Simulation summary

When amorphous Ta60Zr40 oxide is calculated with r²SCAN+rVV10 (remark: a learned potential made the glass; this method failed its lab check; its conductivities tend to be low), the κ_AF at 100 K is 0.396 W m-1 K-1, the κ_AF at 150 K is 0.542 W m-1 K-1, the κ_AF at 200 K is 0.650 W m-1 K-1, the κ_AF at 250 K is 0.729 W m-1 K-1, the κ_AF at 400 K is 0.862 W m-1 K-1 and the κ_AF at 500 K is 0.906 W m-1 K-1. We ran PBE0 on the P_Si–F_O pair in zircon (ZrSiO₄) (remark: some electrons of F_O–P_Si(-4) may be the host's own) and found that its charge-state transition level (0/-4) referenced to the VBM is 6.39 eV. We ran DFT-r2SCAN on tantalum aluminum silicide (Ta₆AlSi) (space group Pm3̄, No. 200) and found that its Ta 5d orbital occupancy per atom is 4.1, its centre of gravity of the occupied Ta 5d states with respect to the Fermi energy is -2.04 eV, its Al 3p orbital occupancy per atom is 2.4, its centre of gravity of the occupied Al 3p states with respect to the Fermi energy is -2.85 eV, its Si 3p orbital occupancy per atom is 3.0 and its centre of gravity of the occupied Si 3p states with respect to the Fermi energy is -3.62 eV. When the V-Mo-Ru compound VMoRu₂ (space group P4/mmm, No. 123) is calculated with DFT-r2SCAN, the shortest V–Ru distance is 2.52 Å and the shortest Mo–Ru distance is 2.79 Å. When Ca2RuCu3O6 (space group C2/m) is calculated with MACE-MPA-0 (machine-learned potential), the average volume per atom is 14.2 Å³/atom. When ZnCs₄Ge₂O₇ (space group P1̄, No. 2) is calculated with DFT-r2SCAN, the density-of-states mass of conduction electrons is 0.44 m_0, the effective density of states in the conduction band at room temperature is 7.4e+18 cm^-3, the energy difference between the first and second conduction bands is 1.72 eV, the effective hole mass is 9.8 m_0, the m*_DOS,h is 13 m_0 and the valence-band effective DOS at room temperature is 1.2e+21 cm^-3. When the Hf-Pd-In compound HfPd₂In (space group P4/mmm, No. 123) ([100] axis strained by +1.5%, remaining dimensions unchanged) is calculated with DFT-r2SCAN, the lowest optical phonon frequency at Γ (imaginary shown as negative) is 79.01 cm⁻¹. We ran DFT-r2SCAN on the La-Co-Ag compound La₂CoAg (space group Amm2, No. 38) and found that its shortest Co–Ag distance is 2.96 Å, its shortest La–Co distance is 3.05 Å and its shortest La–Ag distance is 3.07 Å.